Computed values

* LiV2Mo2O8(AsO4) (No. 14): r2SCAN+rVV10 unit-cell volume 1009 Å³, number of formula units Z 4
* Ba2ZnSb2 (No. 72): HSEsol unit-cell volume (20 atoms) 697.4 Å³, volume per atom 34.87 Å³
* AgGa5Te8 (No. 111): DFT (r2SCAN) unit-cell volume 440.8 Å³, number of atoms in the cell 14
* La6N4TeS (No. 12): DFT (PBEsol) unit-cell volume 506.5 Å³, number of formula units Z 2
* RaBaFeTeO6 (No. 66): r2SCAN+U unit-cell volume 564.8 Å³, number of atoms in the cell 40, volume per atom 14.12 Å³
* Hf3Zr3RuBi2 (P-62m): DFT (r2SCAN) unit-cell volume 199.6 Å³, number of atoms in the cell 9, volume per atom 22.17 Å³
* PbCd5Te5S (R3): PBEsol+D3(BJ) unit-cell volume (hexagonal axes, 36 atoms) 1181 Å³, volume per atom 32.81 Å³
* SrYPt2 (No. 59): DFT (r2SCAN) unit-cell volume (Z = 2) 194.5 Å³
* defect stannite ZnIn2Se4 (No. 121): DFT (r2SCAN) unit-cell volume (14 atoms) 385.7 Å³, volume per atom 27.55 Å³
* MoCo4Al5 (No. 123): DFT (r2SCAN) unit-cell volume (10 atoms) 119.9 Å³, volume per atom 11.99 Å³
* HfAs2 (No. 129): DFT (PBEsol) unit-cell volume (Z = 2) 110.4 Å³
* KNaGe2O3 (No. 155): DFT (r2SCAN) unit-cell volume (hexagonal axes, 21 atoms) 357.6 Å³
* huntite-type TbGa3(BO3)4: hybrid DFT (HSE06) unit-cell volume (hexagonal axes) 576.6 Å³, number of atoms in the cell 60
* NpCr2Si2C (No. 123): DFT (r2SCAN) unit-cell volume (6 atoms) 84.66 Å³, volume per atom 14.11 Å³
* AlGeSiO6 (No. 3): MACE-MPA-0 (machine-learned potential) unit-cell volume 145.3 Å³, number of atoms in the cell 9, volume per atom 16.14 Å³
* Sr2SnSiAs4 (No. 15): DFT (r2SCAN) unit-cell volume 1767 Å³, number of formula units Z 8, volume per atom 27.61 Å³